Calculated properties

| Formula | Theory | Interface energy [J/m²] |
|---|---|---|
| MoIr on ZnO(000-1) | r2SCAN | 1.81 |
| MoSi$_2$ on Si(111), with Bi segregated at the interface | r2SCAN | 1.85 |
| Lu on Cd$_2$SeTe(110) | r2SCAN | -2.75 |
| ZrPd$_3$ on Ge(111) | r2SCAN | 0.91 |
| Ta2AlC on GaN(10-10) | r2SCAN | 1.01 |
| V$_3$Pd on InAlP$_2$(110) | r2SCAN | 0.35 |